Formula	Symmetry	Functional	Result
RaEuCl4	P4/mmm	r2SCAN+rVV10	in-plane (ab) electron effective mass 0.48 m0; electron effective mass along the c axis 0.53 m0
Cu2K3O4	Cmcm	r²SCAN	electron effective mass along the c axis 1.1 m0; electron effective mass along the a axis 1.9 m0
MoO6Ta2	P-31m	r2SCAN+U	in-plane (ab) electron effective mass 1.3 m0; electron effective mass along the c axis 1.7 m0
Tl3WO3F3	R3	r²SCAN	in-plane (ab) electron effective mass 0.89 m0; electron effective mass along the c axis 0.74 m0
Al3LaO7Sr	Cmm2	r²SCAN	electron effective mass along the a axis 0.49 m0; electron effective mass along the c axis 0.53 m0; conduction-band effective mass along b 0.54 m0
BrCl3I2Rb6	C2/m	r2SCAN+rVV10	m_e* at 21° from [10−1] 0.39 m0; effective mass of electrons in the plane perpendicular to that direction 0.41 m0
C13H19ClO3	P21	r2SCAN+rVV10	electron effective mass along the a axis 17 m0
Ca3MgTe4	P4/mmm	r2SCAN+rVV10	in-plane (ab) electron effective mass 0.28 m0; electron effective mass along the c axis 4.9 m0
calcium nitride bromide	R-3m	r²SCAN	in-plane (ab) electron effective mass 0.59 m0; electron effective mass along the c axis 0.65 m0
AuBiCl6K2	P1	r2SCAN+rVV10	m_e* (14° from [100]) 0.83 m0; effective electron mass at 17° to the c direction 2.0 m0; m_e* at 11° from the (010) plane normal 2.6 m0
CeK2Na2O4	C2/m	r²SCAN	conduction-band effective mass along b 12 m0
CsTl2In3F12	R-3m	r²SCAN	in-plane (ab) electron effective mass 0.72 m0; electron effective mass along the c axis 0.71 m0
NaO8Tl3W2	P-3m1	r²SCAN	in-plane (ab) electron effective mass 0.94 m0; electron effective mass along the c axis 0.50 m0
In4S4Si	Cc	r2SCAN+rVV10	electron effective mass at 21° from the normal to the ab plane 0.58 m0; conduction-band effective mass along b 0.78 m0; conduction-band effective mass along the [10−1] axis 2.3 m0
Ca2Al(OH)6Br·2H2O	P-1	r2SCAN+rVV10	m_e* (2° from [100]) 0.42 m0; m_e* at 10° from the (010) plane normal 0.50 m0; electron effective mass at 2° from the normal to the ab plane 0.64 m0
Na3MnRh3O8	R-3m	r2SCAN+U	in-plane (ab) electron effective mass 2.5 m0; electron effective mass along the c axis 2.8 m0
RbPaWO6	Imma	r²SCAN	electron effective mass along the a axis 0.61 m0; electron effective mass along the c axis 1.2 m0; conduction-band effective mass along b 2.3 m0
barium ditelluride	C2/c	r2SCAN+rVV10	electron effective mass along the a axis 0.067 m0; conduction-band effective mass along b 0.23 m0; electron effective mass perpendicular to the ab plane 2.4 m0
Pb2S3Sn	Imm2	r2SCAN+rVV10	conduction-band effective mass along b 0.13 m0; electron effective mass along the a axis 0.16 m0; electron effective mass along the c axis 0.20 m0
I12RhTb7	R-3	r2SCAN+rVV10	in-plane (ab) electron effective mass 4.1 m0; electron effective mass along the c axis 1.4 m0
HoLiS4Zr	Imma	r²SCAN	electron effective mass along the a axis 0.33 m0; conduction-band effective mass along b 0.68 m0; electron effective mass along the c axis 1.2 m0
GeO5Sr3	I4cm	r²SCAN	in-plane (ab) electron effective mass 0.44 m0; electron effective mass along the c axis 0.39 m0
Se2Sr3Te	Immm	r2SCAN+rVV10	conduction-band effective mass along b 0.34 m0; electron effective mass along the a axis 0.41 m0; electron effective mass along the c axis 0.42 m0
AgBrClRb	Cmcm	r2SCAN+rVV10	electron effective mass along the c axis 0.35 m0; electron effective mass along the a axis 0.38 m0; conduction-band effective mass along b 0.39 m0
GeSe3TeZr	Cmc21	r2SCAN+rVV10	electron effective mass along the a axis 0.39 m0; electron effective mass along the c axis 0.47 m0; conduction-band effective mass along b 0.92 m0
potassium hexafluoronickelate(III)	I4/m	r2SCAN+U	in-plane (ab) electron effective mass 11 m0
BeCs2Se2	Cmmm	r2SCAN+rVV10	electron effective mass along the a axis 0.45 m0; electron effective mass along the c axis 0.52 m0; conduction-band effective mass along b 0.90 m0
CuLi2Pa2S6	C2/m	r²SCAN	m_e* (6° from [100]) 4.5 m0; electron effective mass at 6° from the normal to the ab plane 10 m0; conduction-band effective mass along b 16 m0
chromium diselenide	P63/mmc	r2SCAN+rVV10	in-plane (ab) electron effective mass 0.99 m0; electron effective mass along the c axis 3.4 m0
C34H18O20Sr5	P-1	r2SCAN+rVV10	m_e* at 2° from [110] 3.6 m0; m_e* at 13° from [101] 8.6 m0
NiNp3O12Rb2	R-3m	r²SCAN	in-plane (ab) electron effective mass 37 m0
C15H18N2O	P1	r2SCAN+rVV10	m_e* (4° from [100]) 1.7 m0; m_e* at 5° from b 1.9 m0